Computed values

| Formula | Symmetry | Theory | Result |
|---|---|---|---|
| C₃₂H₁₆I₂N₈Sn | P1̄ | r²SCAN+rVV10 | volume of the unit cell (59 atoms) 685.0 Å³ |
| Na₂PbSn | R3m | r²SCAN+rVV10 | unit-cell volume (hexagonal axes) 366.7 Å³; number of formula units Z 3; volume per atom 30.56 Å³ |
| Fr2PuCl6 | P-3m1 | r²SCAN+U | unit cell volume (Z = 1) 308.3 Å³; volume per atom 34.26 Å³ |
| Co₂CuPtTi₂W₂ | Fmmm | vdW-DF3-opt2 | unit cell volume (32 atoms) 434.9 Å³ |
| Cl₂HfP₂Pt | P2/m | PBE | unit cell volume 126.5 Å³; number of atoms in the cell 6; volume per atom 21.09 Å³ |
| C₃Sc₂Ti₄ | C2/m | optPBE-vdW | unit cell volume (Z = 2) 263.1 Å³ |
| CO2 | Pbcn | SevenNet-0+D3(BJ) (machine-learned potential) | unit cell volume 176.9 Å³; number of formula units Z 4 |
| Co₂Si₂Zr | I4/mmm | LDA | unit-cell volume 128.2 Å³; number of formula units Z 2; volume per atom 12.82 Å³ |
| Cu₃Ga₂Pd₄ | P3̄m1 | r2SCAN | unit-cell volume 121.4 Å³; number of atoms in the cell 9 |
| Nb₅Re₃ | Im3̄m | r2SCAN | unit cell volume 265.3 Å³; number of formula units Z 2; volume per atom 16.58 Å³ |
| HgS₆SeZn₆ | R3m | r²SCAN+rVV10 | conventional cell volume (hexagonal axes, Z = 3) 864.4 Å³; volume per atom 20.58 Å³ |
| AlIn₂N₄Sc | Cmmm | PBEsol | unit cell volume 179.9 Å³; number of formula units Z 2; volume per atom 11.25 Å³ |
| BBa₃O₃P | P6₃/mmc | SevenNet-0 (machine-learned potential) | volume of the unit cell 368.8 Å³; number of formula units Z 2 |
| Ag3CuO2 | R-3m | r2SCAN | unit cell volume (hexagonal axes, Z = 3) 298.1 Å³ |
| InRhYb | Pnma | r2SCAN | unit cell volume 252.0 Å³; number of formula units Z 4 |
| CTaTi | P2₁/m | r2SCAN | unit cell volume (6 atoms) 80.82 Å³; volume per atom 13.47 Å³ |